{"compound": "Ca2ClFAt2", "space_group": "P-4m2", "method": "HSE06+D3", "cell volume V (Z = 1) [Å³]": 177.4}
{"compound": "orthorhombic W2CoB2", "space_group": "Immm", "method": "r2SCAN", "cell volume V (Z = 2) [Å³]": 101.9}
{"compound": "AgHg2TlSe2S2", "space_group": "Cm", "method": "HSE06", "cell volume V (Z = 2) [Å³]": 441.7}
{"compound": "hexagonal Ti", "space_group": "P6/mmm", "method": "MEAM (force field)", "cell volume V [Å³]": 53.25, "number of atoms in the cell": 3}
{"compound": "orthorhombic AgAu", "space_group": "Pmma", "method": "LDA", "cell volume V (4 atoms) [Å³]": 65.68, "volume per atom [Å³]": 16.42}
{"compound": "hexagonal CsNaSe", "space_group": "P-6m2", "method": "PBEsol", "cell volume V [Å³]": 104.7, "number of formula units Z": 1}
{"compound": "Y3AlN4", "space_group": "R-3m", "method": "r2SCAN", "cell volume V (hexagonal axes, Z = 3) [Å³]": 313.2}
{"compound": "TiV2C2", "space_group": "R-3m", "method": "PBEsol", "cell volume V (hexagonal axes) [Å³]": 155.3, "number of atoms in the cell": 15, "volume per atom [Å³]": 10.35}